r²SCAN gives PdCuAu in I4mm, #107 a states at the Fermi level of 0.29 per eV per atom.